First-principles data

Rb2CuCl3 (Pnma) was studied in HSEsol, where its E_f equals -1.63 eV/atom. Within r2SCAN+rVV10, chalcopyrite cadmium silicon diarsenide (I-42d) is found to have an E_f of -0.19 eV/atom. In the lab, it shows a formation enthalpy of -0.193 eV/atom. YLuB8 (Pmc21) was studied in MACE-MPA-0 (machine-learned potential), where its E_f equals -0.58 eV/atom. sodium sulfhydrate (R3m) was studied in r²SCAN, where its E_f equals -0.81 eV/atom. Measurements on NaHS (R-3m) find a formation enthalpy of -238.9 kJ/mol (298.15 K). Gd3NCl6 (Cm) was studied in r2SCAN+rVV10, where its E_f equals -2.50 eV/atom. Within r2SCAN+rVV10, mercury monochloride (P62) is found to have an E_f of -0.72 eV/atom. Experimentally, Hg2Cl2 (calomel, I4/mmm) has a formation enthalpy of -265.37 kJ/mol, or -0.68759 eV/atom (298 K). Within r2SCAN+rVV10, LiSb3O4Cl2 (Amm2) is found to have an E_f of -1.55 eV/atom. NbI (P63/m) was studied in r2SCAN+rVV10, where its E_f equals -0.40 eV/atom. Within PBE, KCr5Te8 (C2/m) is found to have an E_f of -0.31 eV/atom. Cr3Al5Mn4O16 (Pm) was studied in r2SCAN+U, where its E_f equals -2.73 eV/atom. Ta2LiNaN4 (R-3m) was studied in r²SCAN, where its E_f equals -1.17 eV/atom. Within LDA, L21 InAu2Ti is found to have an E_f of -0.36 eV/atom. Li3Mn2(PO4)3 (Cc) was studied in r2SCAN+U, where its E_f equals -2.44 eV/atom. Within r2SCAN+rVV10, kalsilite AlKSiO4 (P31c) is found to have an E_f of -3.06 eV/atom. In the lab, K2Al2Si2O8 (phase not stated) shows a formation enthalpy of -4217.1 kJ/mol (298 K). NO2AgF6 (R-3) was studied in r2SCAN+rVV10, where its E_f equals -0.77 eV/atom. Ta2Li8S9 (P-1) was studied in r²SCAN, where its E_f equals -1.31 eV/atom.